| Compound | Space group | System | Functional | Phonon cutoff energy [meV] |
|---|---|---|---|---|
| NiBaGe | Pnma | - | r2SCAN meta-GGA | 39 |
| cadmoselite (CdSe) | - | mobile holes (h⁺) | PBEsol on HSE06 bands+SOC | 25 |